Calculations on orthorhombic Ba3NbSb3O (Pnma, No. 62) with r2SCAN+rVV10 yield a total magnetic moment of 0.00 μB per formula unit.

With r2SCAN+U, we obtain for orthorhombic iron(IV) fluoride (FeF4) (P2_12_12_1, No. 19) a total spin moment of 4.0 μB per formula unit.

With vdW-DF3-opt2, we obtain for orthorhombic ferric oxychloride (FeOCl) (Pmmn, No. 59) (remark: in its own antiferromagnetic order) a magnetic moment per formula unit of 0.00 μB.

Calculations on Ca3Ga5 (Cmcm) with DFT-r2SCAN yield a total magnetic moment of 0.00 μB/formula unit.

With DFT-r2SCAN, we obtain for monoclinic Sr3Nb2CS4 (Pm, No. 6) a total spin moment per formula unit of 0.00 μB.

Calculations on triclinic Be31InPTe31 (P1, No. 1) with DFT-HSE06 yield a total magnetization of 0.00 μB per formula unit.

Calculations on tetragonal CoNiCu2 (P4mm, No. 99) with DFT-r2SCAN (remark: another spin order may be lower) yield a net magnetic moment of 2.29 μB per formula unit.

Calculations on monoclinic KCoMn2O6 (Cm, No. 8) with r2SCAN+U (remark: the magnetic order is undecided) yield a net moment per formula unit of 6.0 μB.

Calculations on monoclinic MnPd6Ga3 (P2_1/m, No. 11) with DFT-r2SCAN yield a total magnetic moment per formula unit of 0.00 μB.

With PBE+U, we obtain for hexagonal Rb3V2F9 (P6_3/mmc, No. 194) (remark: another spin order may be lower) a total magnetic moment of 4.00 μB/formula unit.

Calculations on triclinic TiV19O20 (P-1, No. 2) with r2SCAN+U yield a magnetic moment per formula unit of 0.00 μB.

Calculations on trigonal MnPtNi (P3m1, No. 156) with DFT-PBEsol (remark: not the ground state) yield a total spin moment of 4.36 μB per formula unit.

Calculations on TaCo3In2 (P4/mmm) with DFT-r2SCAN yield a net magnetic moment of 0.00 μB per formula unit.

With DFT-r2SCAN, we obtain for monoclinic Ba4Ir3O10 (P2_1/c, No. 14) (remark: the magnetic order is undecided) a magnetic moment of 1.00 μB/formula unit.

With DFT-r2SCAN, we obtain for tetragonal EuAgF4 (I4_1/amd, No. 141) (remark: the magnetic order is undecided) a total spin moment per formula unit of 6.0 μB.

With r2SCAN+rVV10, we obtain for orthorhombic vanadia (V2O5) (Cmm2, No. 35) a magnetic moment of 0.00 μB/formula unit.

Calculations on orthorhombic Ba2CdAs2 (Cmc2_1, No. 36) with HSE06+D3 yield a total magnetic moment of 0.00 μB per formula unit.

With DFT-HSE06, we obtain for orthorhombic cuprous sulfide (Cu2S) (Cmcm, No. 63) a total magnetic moment per formula unit of 0.00 μB.

With r2SCAN+U, we obtain for Li2UPuBr8 (P2/m) a net moment per formula unit of 8.00 μB.

Calculations on cubic Ti3ReFe4 (Im-3m, No. 229) with DFT (LDA) yield a total magnetic moment per formula unit of 2.34 μB.

Calculations on cubic Rb7LiSi8 (Pa-3, No. 205) with DFT-r2SCAN yield a net magnetic moment of 0.00 μB per formula unit.

Calculations on tetragonal Sr2VS4 (I4/mmm, No. 139) with DFT-HSE06 (remark: another spin order may be lower) yield a total magnetic moment of 1.00 μB/formula unit.

Calculations on monoclinic Li3ScCl6 (C2, No. 5) with r2SCAN+rVV10 yield a net moment of 0.00 μB/formula unit.

Calculations on NP-LaPtSn with r2SCAN+rVV10 yield a total magnetic moment of 0.00 μB per formula unit.